Q: What does DD-RSH-CAM give for the Zn_Au defect in Au2ZnF8 [P21/c] (remark: further charges may be stable)?
A: The (0/-) level relative to the valence band maximum is 3.28 eV and the (0/-) level's depth below the conduction band minimum is 3.84 eV.

Q: What does hybrid DFT (HSE06) give for a vacancy of O next to a vacancy of O in α-quartz SiO2 [P3221] (remark: v_O–v_O(+2) may not be converged)?
A: The (2+/0) level relative to the valence band maximum is 2.82 eV and the (2+/0) level's depth below the conduction band minimum is 4.96 eV.

Q: What does hybrid DFT (HSE06) give for the C_P defect in ordered CdSn0.5Si0.5P2 [I-4] (remark: further charges may be stable)?
A: The (3+/0) level relative to the valence band maximum is 0.02 eV, the (3+/0) level's depth below the conduction band minimum is 1.94 eV, the (0/-) level relative to the valence band maximum is 0.20 eV and the (0/-) level's depth below the conduction band minimum is 1.75 eV.

Q: What does DD-RSH-CAM give for Te vacancy in Cu2MgSiTe4 [I-42m] (remark: further charges may be stable)?
A: The (2+/+) level relative to the valence band maximum is 0.25 eV, the (2+/+) level's depth below the conduction band minimum is 1.58 eV, the (+/0) level relative to the valence band maximum is 0.33 eV and the (+/0) level's depth below the conduction band minimum is 1.50 eV.

Task: estimate the hybrid DFT (HSE06) result for Ni on Zn's site in BaZnPF [P4/nmm].
Answer: (0/-) level relative to the valence band maximum 0.79 eV and (0/-) level's depth below the conduction band minimum 0.44 eV

Task: estimate the r²SCAN with HSE06 band edges result for the V_S defect in InZnPS [R3m] (remark: further charges may be stable).
Answer: (2+/0) level relative to the valence band maximum 0.61 eV and (2+/0) level's depth below the conduction band minimum 1.08 eV

Q: What does r²SCAN+rVV10 with HSE06 band edges give for a vanadium-for-Mo substitution in ordered MoSe1.5S0.5 [P3m1] (Wyckoff position 1a (0, 0, 0))?
A: The (0/-) level relative to the valence band maximum is 0.09 eV and the (0/-) level's depth below the conduction band minimum is 1.13 eV.

Q: What does r²SCAN+rVV10 with HSE06 band edges give for the Se_Te defect in Al2TeSe2 [I41md]?
A: The (+/0) level relative to the valence band maximum is 0.15 eV and the (+/0) level's depth below the conduction band minimum is 3.14 eV.

Q: What does r²SCAN+rVV10 with HSE06 band edges give for the F_Se defect in olivine-type Ca2SiSe4 (crystallographic site 4c, frac. coords. [0.41, 0.25, 0.25]) (remark: further charges may be stable)?
A: The (+/-) level relative to the valence band maximum is 2.01 eV and the (+/-) level's depth below the conduction band minimum is 1.45 eV.

Task: estimate the hybrid DFT (HSE06) result for the V_O defect in HfSr2O4 [I41/acd] (Wyckoff position 16d at (0, 0.25, 0.29)) (remark: further charges may be stable; The perfect crystal gains by a distortion that a defect or a carrier set off in another calculation, so it is probably unstable at 0 K, and these numbers are for the undistorted form).
Answer: (2+/+) level relative to the valence band maximum 3.31 eV, (2+/+) level's depth below the conduction band minimum 2.25 eV, (+/0) level relative to the valence band maximum 4.15 eV and (+/0) level's depth below the conduction band minimum 1.40 eV

Task: estimate the hybrid DFT (HSE06) result for the Er_Cd defect in zinc-blende CdS (remark: further charges may be stable; 4f levels left out).
Answer: (+/0) level relative to the valence band maximum 2.08 eV and (+/0) level's depth below the conduction band minimum 0.03 eV

Task: estimate the hybrid DFT (HSE06) result for the Sb_Sn defect in ordered Mg0.5Cd0.5SnAs2 [I-4] (crystallographic site 2d, (x, y, z) = (0, 0.5, 0.75)).
Answer: (+/0) level relative to the valence band maximum 0.84 eV and (+/0) level's depth below the conduction band minimum 0.00 eV

Q: What does r²SCAN with HSE06 band edges give for the F_O defect in pseudowollastonite-type BaGeO3 [C2/c] (8f (0.22, 0.41, 0.39))?
A: The (+/-) level relative to the valence band maximum is 3.59 eV and the (+/-) level's depth below the conduction band minimum is 1.83 eV.

Task: estimate the r²SCAN+rVV10 with HSE06 band edges result for Br on Se's site in CsGaSe3 [P21/c] (site 4e at 0.5 0.67 0.69) (remark: further charges may be stable).
Answer: (+/-) level relative to the valence band maximum 1.16 eV and (+/-) level's depth below the conduction band minimum 1.57 eV

Task: estimate the hybrid DFT (HSE06) result for the F_O–Mg_Ti complex in anatase TiO2 (remark: the host may rearrange around F_O–Mg_Ti(+1)).
Answer: (+/-) level relative to the valence band maximum 1.05 eV and (+/-) level's depth below the conduction band minimum 2.59 eV

Q: What does hybrid DFT (HSE06) give for the O_i defect in baddeleyite-type TaON?
A: The (4+/3+) level relative to the valence band maximum is 0.66 eV, the (4+/3+) level's depth below the conduction band minimum is 2.49 eV, the (3+/2+) level relative to the valence band maximum is 0.81 eV and the (3+/2+) level's depth below the conduction band minimum is 2.34 eV.

Q: What does hybrid DFT (HSE06) give for the Mg_Sc defect in WSc2O6 [P42/mnm] (remark: further charges may be stable)?
A: The (0/-) level relative to the valence band maximum is 0.58 eV and the (0/-) level's depth below the conduction band minimum is 3.35 eV.

Task: estimate the DFT (r2SCAN) result for O vacancy in MgO [Fm-3m].
Answer: (2+/+) level relative to the valence band maximum 1.76 eV and (+/0) level relative to the valence band maximum 3.08 eV

Task: estimate the r²SCAN with HSE06 band edges result for the N_O defect in tetragonal perovskite HfSrO3 (Wyckoff position 4a (0, 0, 0.25)) (remark: The perfect crystal gains by a distortion that a defect or a carrier set off in another calculation, so it is probably unstable at 0 K, and these numbers are for the undistorted form).
Answer: (3+/2+) level relative to the valence band maximum 1.05 eV, (3+/2+) level's depth below the conduction band minimum 4.68 eV, (0/-) level relative to the valence band maximum 2.03 eV and (0/-) level's depth below the conduction band minimum 3.69 eV

Task: estimate the hybrid DFT (HSE06) result for the Nb_i defect in Nb2P4O15 [P21].
Answer: (2+/+) level relative to the valence band maximum 3.67 eV, (2+/+) level's depth below the conduction band minimum 1.67 eV, (+/0) level relative to the valence band maximum 4.08 eV and (+/0) level's depth below the conduction band minimum 1.26 eV

Task: estimate the DD-RSH-CAM result for the Co_Li defect in ordered LiTa0.75Nb0.25O3 [R3] (Wyckoff position 3a (0, 0, 0.75)).
Answer: (4+/3+) level relative to the valence band maximum 0.62 eV, (4+/3+) level's depth below the conduction band minimum 5.72 eV, (+/0) level relative to the valence band maximum 5.59 eV and (+/0) level's depth below the conduction band minimum 0.76 eV

Q: What does hybrid DFT (HSE06) give for the Mg_Zn–N_O complex in ZnGaInO4 [P2/m] (ordered alloy phase) (remark: Mg_Zn–N_O(+5) has rearranged away from the named sites; Mg_Zn–N_O(+5) may not be converged; Mg_Zn–N_O(+4) has rearranged away from the named sites; Mg_Zn–N_O(+4) may not be converged)?
A: The (5+/4+) level relative to the valence band maximum is 0.31 eV and the (5+/4+) level's depth below the conduction band minimum is 2.67 eV.

Task: estimate the r²SCAN+rVV10 with HSE06 band edges result for Sc on Be's site in α-BeCl2 [Ibam].
Answer: (+/0) level relative to the valence band maximum 4.32 eV, (+/0) level's depth below the conduction band minimum 3.53 eV, (0/-) level relative to the valence band maximum 6.60 eV, (0/-) level's depth below the conduction band minimum 1.25 eV, (-/2-) level relative to the valence band maximum 7.74 eV and (-/2-) level's depth below the conduction band minimum 0.11 eV

Task: estimate the PBE0 result for N on O's site next to Si on Hf's site in monoclinic HfO2 [P21/c] (remark: N_O–Si_Hf(+4) has rearranged away from the named sites).
Answer: (4+/3+) level relative to the valence band maximum 1.41 eV